First-principles data

| Crystal | Symmetry | Method | Electron mobility in the photodiode [cm2/V·s] | Hole drift mobility in the photodiode [cm2/V·s] |
|---|---|---|---|---|
| scheelite-type BaWO4 | I41/a | AMSET (on r2SCAN's bands) | 1.8 | 0.9 |